Within LDA, orthorhombic MgAg2SnTe2Se2 (space group Fmm2) (remark: doubtful: it includes the strain energy of another functional's geometry) is found to have a mixing energy relative to MgAg2SnTe4 and MgAg2SnSe4 in the I-42m structure of 10.20 meV/atom.